Computed values

a model fitted to full electron-phonon transport (PBEsol, on bands fitted to HSE06's, with spin-orbit coupling) gives AgCdInS3 (space group Cm) (remark: not converged) a maximum p-type power factor (direction-averaged, from a model fitted to full matrix elements) of 11 μW/(cm K²).